DFT results

| formula | space group | system | functional | result |
|---|---|---|---|---|
| NaCdAs | Pnma | holes | HSE06 + spin-orbit coupling | Seebeck coefficient at 600 K (doping 1e+18 per cm³) -92 μV/K; Seebeck coefficient at 600 K (doping 1e+19 per cm³) 280 μV/K; Seebeck coefficient at 600 K (doping 1e+20 per cm³) 196 μV/K; Seebeck coefficient at 600 K (doping 1e+21 per cm³) 77 μV/K |
| BaMg2(PO4)2 | R-3 | electrons | HSE06 + spin-orbit coupling | Seebeck coefficient at 600 K (doping 1e+18 per cm³) -476 μV/K; Seebeck coefficient at 600 K (doping 1e+19 per cm³) -281 μV/K; Seebeck coefficient at 600 K (doping 1e+20 per cm³) -111 μV/K |
| inverse spinel magnesium gallate | Imma | hole transport | r2SCAN + spin-orbit coupling | Seebeck coefficient at 600 K (doping 1e+18 per cm³) 795 μV/K; Seebeck coefficient at 600 K (doping 1e+19 per cm³) 597 μV/K; Seebeck coefficient at 600 K (doping 1e+20 per cm³) 400 μV/K; Seebeck coefficient at 600 K (doping 1e+21 per cm³) 218 μV/K |
| MgSb2Te4 | R-3m | electrons | HSE06 + spin-orbit coupling | Seebeck coefficient at 600 K (doping 1e+18 per cm³) -452 μV/K; Seebeck coefficient at 600 K (doping 1e+19 per cm³) -286 μV/K; Seebeck coefficient at 600 K (doping 1e+20 per cm³) -186 μV/K; Seebeck coefficient at 600 K (doping 1e+21 per cm³) -97 μV/K |
| Cu3Mg2SbO6 | R-3c | electrons | r2SCAN + spin-orbit coupling | Seebeck coefficient at 600 K (doping 1e+18 per cm³) -533 μV/K; Seebeck coefficient at 600 K (doping 1e+19 per cm³) -337 μV/K; Seebeck coefficient at 600 K (doping 1e+20 per cm³) -156 μV/K; Seebeck coefficient at 600 K (doping 1e+21 per cm³) -38 μV/K |
| Sr2TaO3N | Cmcm | free carriers (electrons) | r2SCAN + spin-orbit coupling | Seebeck coefficient at 600 K (doping 1e+18 per cm³) -542 μV/K; Seebeck coefficient at 600 K (doping 1e+19 per cm³) -344 μV/K; Seebeck coefficient at 600 K (doping 1e+20 per cm³) -148 μV/K |
| YZnF5 | C2/c | electrons | HSE06 + spin-orbit coupling | Seebeck coefficient at 600 K (doping 1e+18 per cm³) -512 μV/K; Seebeck coefficient at 600 K (doping 1e+19 per cm³) -316 μV/K; Seebeck coefficient at 600 K (doping 1e+20 per cm³) -137 μV/K |
| ZnAuF5 | P-1 | hole transport | r2SCAN + spin-orbit coupling | Seebeck coefficient at 600 K (doping 1e+18 per cm³) 763 μV/K; Seebeck coefficient at 600 K (doping 1e+19 per cm³) 564 μV/K; Seebeck coefficient at 600 K (doping 1e+20 per cm³) 367 μV/K; Seebeck coefficient at 600 K (doping 1e+21 per cm³) 175 μV/K |